First-principles data

Compound & Symmetry & Functional & Static k value \\
\hline
rhombohedral Mg2AlSbO6 & R3, No. 146 & r2SCAN & 10 \\
rhombohedral chromium vanadium fluoride (CrVF6) & R-3, No. 148 & r2SCAN+U and HSE06 & 6 \\